Calculated properties

r2SCAN+rVV10 gives CsPd5SnS2 (P4/mmm) a cell volume V (Z = 1) of 175.0 Å³. HSE06+D3 gives beta-SSn (No. 63) a cell volume V of 180.9 Å³ and a number of atoms in the cell of 8. PET-MAD-S 1.6 (machine-learned potential) gives LuCu2Si2 (I4/mmm) a cell volume V (Z = 2) of 149.6 Å³. WC predicts that Cd2ZnSe3 (P3m1) has a cell volume V of 157.2 Å³ and a number of atoms in the cell of 6. DFT-r2SCAN gives orthorhombic CsN4Ni20 (No. 65) a cell volume V (50 atoms) of 652.5 Å³ and a volume per atom of 13.05 Å³. DFT-HSE06 predicts that orthorhombic Ag2Na4Se3 (No. 71) has a cell volume V (Z = 2) of 487.8 Å³. PET-OMAD-S+D3(BJ) (machine-learned potential) predicts that triclinic C10H14O4Pt (No. 2) has a cell volume V (Z = 1) of 255.7 Å³. DFT-r2SCAN gives tetragonal AuCuY2 (No. 123) a cell volume V (4 atoms) of 88.05 Å³. rVV10 gives cubic Al20LaTi2 (No. 227) a cell volume V (Z = 8) of 3207 Å³. r2SCAN+rVV10 gives monoclinic BeCa2I6 (No. 8) a cell volume V (18 atoms) of 671.4 Å³. r2SCAN+rVV10 predicts that Li4TlBr5 (I4/m) has a cell volume V (20 atoms) of 486.2 Å³ and a volume per atom of 24.31 Å³. MACE-MPA-0 (machine-learned potential) predicts that rhombohedral AgCo2Cu3Sb2 (No. 160) has a cell volume V (hexagonal axes, Z = 3) of 387.0 Å³ and a volume per atom of 16.12 Å³. HSEsol gives tetragonal Lu2N7P3 (No. 113) a cell volume V (24 atoms) of 258.7 Å³. DFT-PBEsol predicts that tetragonal Bi2BrSe4Tm (No. 123) has a cell volume V of 226.5 Å³ and a number of formula units Z of 1. AM05 predicts that demicheleite-(Br) (BiBrS) (remark: it relaxed far from the starting structure) has a cell volume V of 370.0 Å³ and a number of atoms in the cell of 12. rSCAN gives tetragonal Cl4FFeK2 (No. 123) (remark: not the ground state) a cell volume V of 203.3 Å³, a number of formula units Z of 1 and a volume per atom of 25.41 Å³.